First-principles data

MoWS$_4$ (Cm, #8) by r2SCAN+D3(BJ) -> highest zone-centre vibration of the computed cell 459.7 cm⁻¹
CaAs$_3$ (C2/m, #12) by DFT-r2SCAN (remark: without LO-TO splitting) -> highest zone-center phonon 252 cm-1
AlMnCrV (F$\bar{4}$3m, #216) by DFT-r2SCAN -> states at the Fermi level per eV per atom of its element (V 3d) 0.11, states at the Fermi level per eV per atom of its element (Cr 3d) 0.11, states at the Fermi level per eV per atom of its element (Mn 3d) 0.15, states at the Fermi level per eV per atom of its element (Al 3p) 0.017
SnAt$_2$, sheet, two monolayers stacked with a 180° twist, astatine above astatine by DFT (LDA) -> binding energy of the two layers 0.072 J/m²
film of Cr$_3$Si(100) on Mg(10$\bar{1}$0), fit 2 by r2SCAN+rVV10 -> work of separation 2.34 J/m², shortest distance across 2.59 Å, contact potential 1.20 eV
LaPtZn (P-62m) by DFT-r2SCAN -> reflectance (450 nm) 37 %, reflectance (550 nm) 58 %, reflectance (633 nm) 58 %, reflectance (650 nm) 57 %
AuHSe (P$\bar{1}$, #2) by rev-vdW-DF2 -> formation energy 0.10 eV/atom
SrCaNi2In4 (Amm2) by DFT-r2SCAN -> elastic constant (C11) 104 GPa, elastic constant (C12) 55.1 GPa, elastic constant (C13) 35.4 GPa, elastic constant (C22) 108 GPa, elastic constant (C23) 39.4 GPa, elastic constant (C33) 64.3 GPa
Am$_2$Ce$_5$O$_{13}$ (R3m, #160) by DFT-r2SCAN -> nearest neighbours (Am–O) 2.21 Å, nearest neighbours (Ce–O) 2.30 Å
InScAg$_2$O$_4$ (P$\bar{3}$m1, #164) by DFT-r2SCAN -> field gradient Vzz (In) 6.19 ×10²¹ V/m², field gradient's asymmetry (In) 0.00, quadrupole coupling size (In) 116 MHz, highest NQR line (In) 19.3 MHz
Be$_{13}$Tm (Fm$\bar{3}$c, #226), point defect $\mathrm{V_{Be}}^{×}$, Wyckoff position 8b (0, 0, 0), in the Be-rich limit by DFT-r2SCAN -> formation energy 0.89 eV
Al$_2$Ti$_6$C (P$\bar{6}$2m, #189) by DFT-PBEsol -> bulk modulus 141 GPa
ZrMn6Fe6 (Cm) by DFT-r2SCAN -> elastic constant (C46) -7.2 GPa
BiAu$_2$Cu$_2$ (P4/mbm, #127) by DFT-r2SCAN -> unscreened plasma energy of free electrons 6.51 eV, least unscreened plasma energy over polarisations 6.17 eV, lowest plasmon 11.87 eV, plasmonic quality −ε1/ε2 at 633 nm 0.44, sunlight absorbed by an opaque piece 30 %, daylight through a 10 nm film 19 %
Ti8ZnBi2 (C2/m) by DFT-r2SCAN -> elastic constant (C44) 80.0 GPa, elastic constant (C55) 50.9 GPa, elastic constant (C66) 76.0 GPa, elastic constant (C15) -4.6 GPa, elastic constant (C25) 8.5 GPa, elastic constant (C35) 5.8 GPa
alpha-Mg$_3$N$_2$, point defect $\mathrm{P_{N}}$, 8a position with (x, y, z) = (0, 0, 0) by r2SCAN with HSE06 band edges -> zero phonon line (electron capture at charge +1) 2.05 eV, relaxation energy (electron capture at charge +1) 0.38 eV, mean phonon energy (electron capture at charge +1) 63 meV, lower bound on the Huang Rhys factor (electron capture at charge +1) 6.0, classical barrier to nonradiative capture (electron capture at charge +1) 1.82 eV, emission peak if radiative (electron capture at charge +1) 1.67 eV
film of V$_3$Sn(100) on SiC(100) [F$\bar{4}$3m] by r2SCAN+rVV10 with HSE06 band edges (remark: this method failed a lab check: a barrier's change between two metals on one substrate) -> electron barrier 0.48 eV, hole barrier 1.75 eV
Cs2Li2PaS4 (C2/m) by r2SCAN+rVV10 -> quadrupole coupling size (Li) 0.057 MHz, highest NQR line (Li) 0.033 MHz
ZrV (Pm-3m) by DFT-r2SCAN -> spin polarisation of the current, negative for the minority spin 0.00 %, lowest plasma frequency of any direction 3.33 eV, highest plasma frequency of any direction 3.33 eV, resistivity times mean free path 19.7 10⁻¹⁶ Ω m², resistivity times mean free path, along the best axis 19.7 10⁻¹⁶ Ω m², resistivity times mean free path, along the worst axis 19.7 10⁻¹⁶ Ω m²
Ga$_4$Zn$_3$AuY$_2$ (P$\bar{4}$m2, #115) by DFT-r2SCAN -> interband ε2 (0.5 eV) 46, interband ε2 (0.75 eV) 43, interband ε2 (1 eV) 34, interband ε2 (1.25 eV) 24, interband ε2 (1.5 eV) 29, interband ε2 (2 eV) 22
2H-MnBaO$_3$ (P6$_3$/mmc, #194) by r2SCAN+U -> quadrupole coupling size (Mn) 15.5 MHz, highest NQR line (Mn) 4.64 MHz, field gradient Vzz (O) -7.03 ×10²¹ V/m², field gradient's asymmetry (O) 0.00, quadrupole coupling size (O) 4.35 MHz, highest NQR line (O) 1.31 MHz
TaInO$_4$ (C2/m, #12) by DFT-HSE06 -> calculated band gap 5.18 eV
NiNb$_2$Ba (P4/nmm, #129) by DFT-r2SCAN -> magnetic moment 0.10 μB/atom
ZnIrMgSr (R3m, #160) by DFT-r2SCAN -> absorption of a small sphere in water (400 to 700 nm) 17 μm²/μm³, absorption of a small sphere in water (700 to 1350 nm) 8.5 μm²/μm³